crystal  space group  system  theory  remark  result
LaFe2AlO6  #123  -  PBEsol+DMFT  -  long-time d-shell moment in the paramagnet (maximum over sites) 3.977 Bohr magnetons; maximum equal-time d-shell moment 4.113 Bohr magnetons
Cs2RbCrCl6  Fm-3m  -  r2SCAN+U+rVV10  -  calculated Eg 3.27 eV
GaCrF5  C2/c  -  r2SCAN + SOC  -  Cr orbital moment for magnetization along the b axis -0.036 Bohr magnetons
CuScOTe  #129  -  r²SCAN  -  energy separation between the two highest valence bands 0.22 eV
Mn3Ru  #71  -  r²SCAN  -  electric field gradient Vzz at Ru 2.40 ×10²¹ V/m²; ruthenium electric field gradient (EFG) asymmetry parameter 0.13; magnitude of e²qQ/h at the Ru site 26.7 MHz; position of the highest-frequency peak in the ruthenium NQR spectrum 7.97 MHz
BaCa3Te4  Cmmm  -  mBJ  doubtful  me* 0.43 m_0
Sr2BiV3O11  #2  Li_Sr, Wyckoff position 2i (0.16, 0.61, 0.86), at the chemical potential limit that most favours the defect  r2SCAN with HSE06 band edges  further charges may be stable  ΔHf (EF = E_VBM + Eg/2) 0.65 eV
Mg2PtAg  #65  -  HSE  -  calculated Eg 0.00 eV
BaSrPt4  #216  -  r²SCAN  -  average Bader charge of Ba 1.22 e; average Bader charge of Sr 1.40 e; average Bader charge of Pt -0.66 e
Mg2CdTeSe2  Cmc21  (110) surface, ending in MgSe over CdTe  r2SCAN+rVV10  -  direction-averaged surface stress (tensile positive) 0.4 N/m
CrF6  R-3  +0.75% biaxial strain in the (11-20) plane  HSE  -  calculated Eg 3.39 eV
Ba(VO)2(PO4)2  P21/c  -  r2SCAN+U and HSE06  -  band center of the strongest IR absorption 985 cm⁻¹; intensity of the strongest infrared line 1371 km/mol; IR intensity summed over all modes 12376 km/mol; highest longitudinal-optic (LO) polar mode frequency 1201 cm⁻¹
LaCF  C2/m  -  r²SCAN  -  calculated Eg 0.00 eV
SrMg2(AsO4)2  P-1  at 300 K  r²SCAN  -  grain-interior phonon thermal conductivity parallel to a at 100 nm grain size 2.6 W m-1 K-1; lattice thermal conductivity κL of an individual 100 nm crystallite along the b axis 1.7 W m-1 K-1; lattice contribution to the thermal conductivity along c within one grain of size 100 nm 1.9 W m-1 K-1
Sr2Fe2Rh3B4  Fmmm  double counting: fixed, bands: r2scan, kelvin: 600  r2SCAN+DMFT at 600 K with a fixed double counting, paramagnetic  -  PM-state E_gap (DMFT) 0.0 eV; DMFT mass enhancement 1.34; DMFT electronic specific heat coefficient per formula unit 16.8 mJ/(mol K²); largest long-time local moment (z component, paramagnetic DMFT) 0.35 Bohr magnetons; maximum instantaneous local moment along a single axis (DMFT) 1.71 Bohr magnetons
Co2NiPt  #119  -  r²SCAN  -  nickel electric field gradient (EFG) asymmetry parameter 0.00
Sr2Pd4GeSi3  P-4m2  -  r²SCAN  -  interband ε2 at 0.5 eV 43; interband ε2 at 0.75 eV 62; interband ε2 at 1 eV 39; interband ε2 at 1.25 eV 28; interband ε2 at 1.5 eV 21; interband ε2 at 2 eV 9.3
Sc2V3Si4  #92  -  r²SCAN  -  spin polarization at the Fermi level -4 %
K2PbSnBr6  #146  -  r2SCAN+rVV10  -  electric field gradient Vzz at Pb 1.11 ×10²¹ V/m²; lead electric field gradient (EFG) asymmetry parameter 0.00; electric field gradient Vzz at Sn 0.145 ×10²¹ V/m²; tin electric field gradient (EFG) asymmetry parameter 0.00
C8H16Cu4I4S4  P4/n  -  r2SCAN+rVV10  -  E above hull 51 meV/atom; cohesive energy 3.87 eV per atom; crystallographic density Dx 3.33 g/cm3; spin-orbit-corrected formation energy per atom -0.153 eV per atom
LiMnPO4  Cmcm  neutral O vacancy (3-fold site), 28-atom cell, from the pure elements  vdW-DF2  not the ground state; doubtful: it includes the strain energy of another functional's geometry  energy of formation 4.22 eV
Sc2(SeO3)2(SeO4)  P21/c  Cl on O's site, site 4e at 0.23 0.53 0.48, in equilibrium with the phases into which the crystal would decompose  r2SCAN with HSE06 band edges  -  E_form at the VBM (q = +1) -0.09 eV; E_form at the VBM (q = 0) 2.44 eV; E_form at the VBM (q = -1) 5.87 eV
Ba2Ca3Bi4  #14  -  r2SCAN+rVV10  -  C44 25.3 GPa; C55 22.5 GPa; C66 26.5 GPa; C15 -1.1 GPa; C25 3.7 GPa; C35 0.4 GPa
Rb3Sc2Cl9  #167  -  r2SCAN+rVV10  -  E above hull 0.0 meV/atom; cohesive energy 4.12 eV per atom; crystallographic density Dx 2.90 g/cm3
Ba2SrGa2As4  #12  -  r2SCAN+rVV10 shifted to the HSE06 gap  -  calculated offset of the absorption onset above the band gap 0.08 eV; energy at which direct absorption first reaches 10 per micrometre 1.78 eV; α_dir(589 nm) 13 per μm; ideal solar cell efficiency for a 0.5 μm thick absorber with direct absorption only 10.6 %
marcasite FeS2  #58  -  optB88-vdW  -  harmonic mean of the directional hole effective masses 0.779 m_0
NaCu2NpCl8  #2  -  r2SCAN+rVV10  -  minimum copper–chlorine bond distance d_min 2.23 Å; minimum neptunium–chlorine bond distance d_min 2.56 Å; minimum sodium–chlorine bond distance d_min 2.74 Å
BaCuMgSe3  #63  -  r²SCAN  -  interband ε2 at 3 eV 0.66; interband ε2 at 5 eV 8.2
Gd2B  #166  -  GGA-PBEsol  without LO-TO splitting  top zone-centre optical mode 390 cm⁻¹
Zn3ScGaO6  #160  -  r²SCAN  -  modulus of rigidity (G) 57.8 GPa; modulus of elasticity in tension 156 GPa; lateral contraction ratio ν 0.35; crystallographic density Dx 5.35 g/cm3; hydrostatic bulk modulus 171 GPa; universal anisotropy index A^U 0.20
C6H10Br2HgN2S4  #2  -  DD-PBE0  -  calculated minimum direct band gap 5.197 eV
Fe4Co9Al3  Pm-3m  -  OFR2  -  E_f -0.28 eV per atom